Simulation summary

hexagonal SrAlSi (P-6m2, hexagonal); r2SCAN (remark: without LO-TO splitting); highest zone-center phonon: 434 cm⁻¹
LiNiPO4 (Pnma); PET-OMat, harmonic, on a structure that the potential relaxed and DFT didn't (remark: without LO-TO splitting); highest zone-center phonon: 1095 cm⁻¹
tetragonal SrGaAlS4 (P4/nbm, tetragonal); r2SCAN (remark: without LO-TO splitting); highest zone-center phonon: 488 cm⁻¹
rhombohedral CdIn4P4Se (R3m, rhombohedral), sheared by +1.2% between the [1-100] and [11-20] axes; PBEsol (remark: without LO-TO splitting); highest zone-center phonon: 323 cm⁻¹
hexagonal CuGeNS (P63mc, hexagonal); PBEsol (remark: without LO-TO splitting); highest zone-center phonon: 1050 cm⁻¹
orthorhombic CaMn2O3 (Cmmm, orthorhombic); PBEsol (remark: without LO-TO splitting); highest zone-center phonon: 627 cm⁻¹
Mg2Sb2O7 (C2/m); r2SCAN (remark: without LO-TO splitting); highest zone-center phonon: 947 cm⁻¹
Nb4VRu (P4/mmm); SevenNet-0 (machine-learned potential) (remark: without LO-TO splitting); highest zone-center phonon: 186 cm⁻¹
tetragonal CaScS2F (P4/nmm, tetragonal); r2SCAN (remark: without LO-TO splitting); highest zone-center phonon: 464 cm⁻¹
tetragonal MgHg2Zn2Te5 (I-4m2, tetragonal); r2SCAN (remark: without LO-TO splitting); highest zone-center phonon: 281 cm⁻¹
tetragonal NbPt3 (P4/mmm, tetragonal); PBEsol (remark: without LO-TO splitting); highest zone-center phonon: 234 cm⁻¹
V3OF5 (C2/m); PBEsol+U (remark: without LO-TO splitting); highest zone-center phonon: 520 cm⁻¹
cubic RhSi2 (Fm-3m, cubic); WC (remark: without LO-TO splitting); highest zone-center phonon: 286 cm⁻¹
Na2LiGaI4 (I4/mmm); r2SCAN (remark: without LO-TO splitting); highest zone-center phonon: 189 cm⁻¹
orthorhombic BiAl2SbO8 (Cmmm, orthorhombic); r2SCAN (remark: without LO-TO splitting); highest zone-center phonon: 778 cm⁻¹
TaCu5 (P-62m); EAM (force field) (remark: without LO-TO splitting); highest zone-center phonon: 270 cm⁻¹